Computed values

the study of adsorption in HSE06 (starting from r2SCAN's structures) gives a (10-10)-oriented wurtzite lithium bromide surface a DFT-HSE06 adsorption energy of atomic hydrogen of 2.28 eV. the study of adsorption in HSE06 (starting from r2SCAN's structures) predicts that a (100)-oriented Zr5O2 surface [#15] has a DFT-HSE06 adsorption energy of atomic hydrogen of -1.26 eV. the study of adsorption in HSE06 (starting from r2SCAN's structures) gives a (110)-oriented Pr3GaO6 surface [#36] (remark: at this coverage) a DFT-HSE06 adsorption energy of atomic hydrogen of 0.64 eV. the study of adsorption in HSE06 (starting from r2SCAN's structures) predicts that a (311)-oriented C15 HfMo2 surface has a DFT-HSE06 adsorption energy of atomic hydrogen of -1.12 eV. the study of adsorption in HSE06 (starting from r2SCAN's structures) predicts that a (10-10)-oriented Nb3Te4 surface [#176] has a DFT-HSE06 adsorption energy of atomic hydrogen of -1.12 eV.